Simulation summary

| crystal | space group | functional | result |
|---|---|---|---|
| La2InSi (lanthanum indium silicide) | Amm2 | PET-OMAD-S (machine-learned potential) | conventional cell volume 225.7 Å³; number of formula units Z 2 |
| NaIBr2 | P63/mmc | r2SCAN | volume of the unit cell 297.7 Å³; number of formula units Z 2 |